First-principles data

Compound & Symmetry & Functional & Result \\
\hline
TiVMoTe6 & Cm & rVV10 & volume of the unit cell 483.5 Å³; number of formula units Z 2; volume per atom 26.86 Å³ \\
YScInN3 & Cm & GGA-PBEsol & volume of the unit cell (24 atoms) 305.7 Å³; volume per atom 12.74 Å³ \\
Fe6AlGaSi4 & P6/mmm & r²SCAN & volume of the unit cell 160.6 Å³; number of formula units Z 1 \\
Sc2InAlGaN5 & Cm & LDA & volume of the unit cell 207.3 Å³; number of atoms in the cell 20 \\
InBAl2Sb4 & Pmm2 & GGA-PBEsol & volume of the unit cell (Z = 1) 217.6 Å³ \\
rocksaline MgWN2 & - & r²SCAN & volume of the unit cell (8 atoms) 77.44 Å³ \\
α-BeCl2 & Ibam & LDA & volume of the unit cell 242.4 Å³; number of atoms in the cell 12 \\
SnO & Pnma & rev-vdW-DF2 & volume of the unit cell (8 atoms) 153.4 Å³ \\
IrPd2NiSi4 & Pm & GGA-PBEsol & volume of the unit cell 110.5 Å³; number of formula units Z 1 \\
Sr2As2O2S3 & C2/m & GGA-PBEsol & volume of the unit cell (Z = 2) 354.3 Å³ \\
LuScO3 & R3m & GGA-PBEsol & volume of the unit cell (hexagonal axes) 191.8 Å³; number of formula units Z 3 \\
RbMn4VO7 & Cmc21 & PBE+U & volume of the unit cell 693.2 Å³; number of atoms in the cell 52 \\
Y2GaAu & Amm2 & r²SCAN & volume of the unit cell 190.6 Å³; number of formula units Z 2 \\
RhGa2Sn & Cmcm & r²SCAN & volume of the unit cell 281.0 Å³; number of formula units Z 4 \\
ScHfP2 & R-3m & SevenNet-l3i5 (machine-learned potential) & volume of the unit cell (hexagonal axes, Z = 3) 218.2 Å³ \\
InGaAsSb & R3m & GGA-PBEsol & volume of the unit cell (hexagonal axes) 340.4 Å³; number of formula units Z 3 \\
Cd3MgS2Se2 & C2/m & GGA-PBEsol & volume of the unit cell 329.0 Å³; number of formula units Z 2 \\
CIN & P4/nmm & HSE06+D3 & volume of the unit cell 178.5 Å³; number of formula units Z 2 \\
C5H8Se3 & C2/c & rVV10 & volume of the unit cell (64 atoms) 819.4 Å³ \\
Pd9CuSn2 & P4/mmm & GGA-PBEsol & volume of the unit cell (12 atoms) 181.1 Å³ \\
CrIn2S4 & Imma & PET-OMat-S (machine-learned potential) & volume of the unit cell 625.0 Å³; number of atoms in the cell 28; volume per atom 22.32 Å³ \\
C12H10Cl2NNaO5 & P-1 & r²SCAN+rVV10 & volume of the unit cell 643.6 Å³; number of formula units Z 2 \\
TlNiGaO4 & Imma & r²SCAN+U & volume of the unit cell 330.7 Å³; number of atoms in the cell 28 \\
Ag2AuIn4 & C2/m & r²SCAN & volume of the unit cell 322.9 Å³; number of atoms in the cell 14; volume per atom 23.07 Å³ \\
Na6MnO4 & P63mc & PET-OMat-S (machine-learned potential) & volume of the unit cell (22 atoms) 312.0 Å³; volume per atom 14.18 Å³ \\
Zr2GaSb3 & P-4m2 & PET-OMAD-S (machine-learned potential) & volume of the unit cell 131.4 Å³; number of formula units Z 1 \\
φ-AgIn2 & I4/mcm & HSE06 & volume of the unit cell (Z = 4) 272.2 Å³ \\
Li7Zn4InSi4S16 & P2 & r²SCAN & volume of the unit cell (Z = 1) 650.6 Å³ \\
Ca3In2O6 & I4/mmm & GGA-PBEsol & volume of the unit cell 316.2 Å³; number of atoms in the cell 22 \\
hexagonal BaTiS3 & P63/mmc & GGA-PBE & volume of the unit cell (Z = 2) 234.6 Å³ \\
Pd4Pt16As5Se11 & P1 & r²SCAN & volume of the unit cell 671.4 Å³; number of atoms in the cell 36; volume per atom 18.65 Å³ \\
fcc Ir & - & LDA & volume of the unit cell 55.89 Å³; number of atoms in the cell 4; volume per atom 13.97 Å³ \\